According to SevenNet-l3i5 (machine-learned potential), Ba3PdPt2Mn3Ga3 (Cm) has a unit cell volume of 609.6 Å³ and a number of formula units Z of 2. According to vdW-DF, KNaAu2Se2 (Amm2, no. 38) has a unit cell volume of 350.1 Å³, a number of formula units Z of 2 and a volume per atom of 29.18 Å³.